r²SCAN predicts that ZrMoMn [Imma] has a ρλ product along the least favorable axis of 28.2 ×10⁻¹⁶ Ω m². r²SCAN gives Zr4N5 [C2/m] a ρλ product along the least favorable axis of 51.7 ×10⁻¹⁶ Ω m². r²SCAN predicts that Pd2IrSe2 [Ibam] has a ρλ product along the least favorable axis of 25.3 ×10⁻¹⁶ Ω m². r²SCAN predicts that Co3Ni4Ir2 [C2/m] has a ρλ product along the least favorable axis of 12.1 ×10⁻¹⁶ Ω m² and a current spin polarization of 44 %.